First-principles data

We ran PBEsol+DMFT on IrCoGa2 (space group P4/mmm) and found that its electronic heat capacity coefficient γ is 6.020 mJ/(mol K²).
When Ti2Zn2Sn (space group Cmmm) (same cell size and shape as Sc2Zn2Sn) is calculated with PBEsol+DMFT, the electronic heat capacity coefficient γ is 16.335 mJ/(mol K²).
When La4Cu4O4SeS3 (space group P4mm) is calculated with DFT-r2SCAN, the isochoric heat capacity (50 K) is 120 J/(mol K), the isochoric heat capacity (100 K) is 229 J/(mol K), the isochoric heat capacity (200 K) is 326 J/(mol K), the isochoric heat capacity (298 K) is 360 J/(mol K), the isochoric heat capacity (600 K) is 389 J/(mol K) and the isochoric heat capacity (1000 K) is 395 J/(mol K).
When Mg6Pd5Bi (space group Immm) is calculated with DFT-r2SCAN, the energy above hull is 65 meV/atom, the cohesive energy is 3.33 eV/atom, the states at Fermi level is 0.29 per eV per atom, the unenhanced Sommerfeld coefficient is 8.3 mJ/(mol K²), the density is 7.14 g/cm³ and the formation energy with spin-orbit coupling is -0.568 eV/atom.
We ran DFT-r2SCAN on La4Ni3Ge8 (space group Pmm2) and found that its energy above hull is 17 meV/atom, its cohesive energy is 4.83 eV/atom, its states at Fermi level is 0.41 per eV per atom, its unenhanced Sommerfeld coefficient is 14.5 mJ/(mol K²) and its density is 7.09 g/cm³.
We ran r2SCAN+rVV10 on Ba2InBi2 (space group P4/mbm) and found that its energy above hull is 95 meV/atom, its cohesive energy is 3.29 eV/atom, its states at Fermi level is 0.41 per eV per atom, its unenhanced Sommerfeld coefficient is 4.80 mJ/(mol K²), its density is 7.01 g/cm³ and its formation energy with spin-orbit coupling is -0.849 eV/atom.
We ran DFT-r2SCAN on Ca3NiAu (space group C2/m) and found that its energy above hull is 61 meV/atom, its cohesive energy is 3.24 eV/atom, its states at Fermi level is 0.66 per eV per atom, its unenhanced Sommerfeld coefficient is 7.80 mJ/(mol K²), its density is 4.73 g/cm³ and its formation energy with spin-orbit coupling is -0.382 eV/atom.
We ran DFT-r2SCAN on CuRuO4 (space group Pnc2) and found that its energy above hull is 35 meV/atom, its cohesive energy is 4.44 eV/atom, its states at Fermi level is 0.19 per eV per atom, its unenhanced Sommerfeld coefficient is 2.70 mJ/(mol K²) and its density is 6.34 g/cm³.